PBE run on thallium(I) orthoborate in P63/m, no. 176 finished: net magnetization = 0.00 μB per atom
r2SCAN run on Cu2Na2O6Te in C2/m, no. 12 finished: D_calc = 4.88 g/cm^3, energy relative to competing phases = -8 meV per atom, cohesion energy = 3.94 eV atom⁻¹